Calculated properties

formula	symmetry	method	result
Zr2Sn2S5Se3	Pm	PET-OMAD-S+D3(BJ) (machine-learned potential)	conventional cell volume (12 atoms) 262.8 Å³; volume per atom 21.90 Å³
YScInN3	Imm2	PET-OMAD-S (machine-learned potential)	conventional cell volume 152.3 Å³; number of formula units Z 2
YRu2Si2	I4/mmm	r²SCAN	conventional cell volume (10 atoms) 165.5 Å³
ZrPtSi2	Cmcm	r²SCAN	conventional cell volume (16 atoms) 262.8 Å³; volume per atom 16.42 Å³
SrCaAg2P2	P6_3/mmc	HSE	conventional cell volume 267.5 Å³; number of formula units Z 2
ZnV3O7	Pnma	r²SCAN+U	conventional cell volume 535.9 Å³; number of atoms in the cell 44
Na2P3H	P-1	r²SCAN	conventional cell volume (12 atoms) 243.2 Å³
BaPdAlSi2	I4mm	rev-vdW-DF2	conventional cell volume (10 atoms) 209.7 Å³
CdHg2Te3	Cm	Stillinger-Weber (force field)	conventional cell volume 811.0 Å³; number of formula units Z 4
Ca7O6S	R-3	r²SCAN	conventional cell volume (hexagonal axes, 42 atoms) 633.4 Å³
LuFeZn4	F-43m	r²SCAN	conventional cell volume (Z = 4) 363.6 Å³; volume per atom 15.15 Å³
AgCuGa2	I-4m2	DFT-LDA	conventional cell volume (8 atoms) 116.0 Å³
Cs3RbK2P2	P3m1	r²SCAN	conventional cell volume 329.5 Å³; number of atoms in the cell 8
spinel zinc indate	-	r²SCAN+D4	conventional cell volume 705.8 Å³; number of formula units Z 8; volume per atom 12.60 Å³
CoSc3O7	Amm2	r²SCAN	conventional cell volume (Z = 4) 460.7 Å³
Zn2PBr	P3m1	PET-OMat-S+D3(BJ) (machine-learned potential)	conventional cell volume (Z = 1) 93.69 Å³
Os2Ru2GeSn3	P1	GGA-PBEsol	conventional cell volume 131.0 Å³; number of formula units Z 1
Sr2Ni2Zn	C2/c	r²SCAN	conventional cell volume (Z = 4) 449.4 Å³
CaMgAg5	I-4m2	HSE12s	conventional cell volume (14 atoms) 288.0 Å³; volume per atom 20.57 Å³
MnTiF6 (manganese fluorotitanate)	P-1	GGA-PBEsol	conventional cell volume (8 atoms) 116.3 Å³
K2Ge2H4ICl	Pm	r²SCAN	conventional cell volume (10 atoms) 236.7 Å³; volume per atom 23.67 Å³
SrMnGeO5	P2_12_12_1	r²SCAN+U	conventional cell volume 366.4 Å³; number of atoms in the cell 32
C10H10BrNS	P-1	r²SCAN+rVV10	conventional cell volume (46 atoms) 491.7 Å³
Ti6BSi2	P-62m	GGA-PBEsol	conventional cell volume (Z = 1) 128.5 Å³